With r2SCAN, we obtain for Nb9VO25 (I-4) a r2SCAN gap without SOC of 2.54 eV.

Calculations on MgGa2TeSe3 (P1) with r2SCAN yield a r2SCAN gap without SOC of 2.25 eV.

With r2SCAN, we obtain for Cs2GeTeS2 (C2/m) a r2SCAN gap without SOC of 1.94 eV.

With r2SCAN, we obtain for Ba2ScAlO5 (Cm) a r2SCAN gap without SOC of 2.36 eV.

With r2SCAN, we obtain for C13H15NO5S (P-1) a r2SCAN gap without SOC of 2.76 eV.

With r2SCAN, we obtain for ordered ZrIrSb0.5As0.5 (Pm) a r2SCAN gap without SOC of 1.07 eV.

With r2SCAN, we obtain for C22H18N4O6 (P-1) a r2SCAN gap without SOC of 2.13 eV.

With r2SCAN, we obtain for C10H8N2O3S (P-1) a r2SCAN gap without SOC of 2.88 eV.

With r2SCAN, we obtain for CeI2Br6 (C2/c) a r2SCAN gap without SOC of 0.25 eV.

With r2SCAN, we obtain for CsRbAgP (P21/m) a r2SCAN gap without SOC of 1.26 eV.

With r2SCAN, we obtain for C14H4N2O8Zn2 (P42/mnm) a r2SCAN gap without SOC of 2.76 eV.

With r2SCAN, we obtain for NaPbSI (R3m) a r2SCAN gap without SOC of 2.59 eV.

With r2SCAN, we obtain for chalcopyrite MgSiN2 (I-42d) a r2SCAN gap without SOC of 4.05 eV. In the lab, MgSiN2 (Pna21) shows a band gap of 5.6 eV (X-ray emission and absorption).

With r2SCAN, we obtain for Na10Se4S (I4/m) a r2SCAN gap without SOC of 2.78 eV.

Calculations on AgAs3O8 (C2/m) with r2SCAN yield a r2SCAN gap without SOC of 1.08 eV.

With r2SCAN, we obtain for C15H15N5O2 (P-1) a r2SCAN gap without SOC of 1.52 eV.

With r2SCAN, we obtain for Pb3ZrF10 (Cmcm) a r2SCAN gap without SOC of 5.19 eV.

With r2SCAN, we obtain for CaMg5P4 (P-3m1) a r2SCAN gap without SOC of 1.67 eV.

With r2SCAN, we obtain for KAuSe5 (Ibam) a r2SCAN gap without SOC of 1.26 eV.

With r2SCAN, we obtain for Sr2SeCl2 (R-3m) a r2SCAN gap without SOC of 3.91 eV.

With r2SCAN, we obtain for Sr4PbPt4O11 (P-1) a r2SCAN gap without SOC of 0.76 eV.

Calculations on C12H9Cl4NO2 (P-1) with r2SCAN yield a r2SCAN gap without SOC of 2.74 eV.

Calculations on MgH2Cl2 (C2/m) with r2SCAN yield a r2SCAN gap without SOC of 7.10 eV.

With r2SCAN, we obtain for Cu2MgO4 (I41/a) a r2SCAN gap without SOC of 0.92 eV.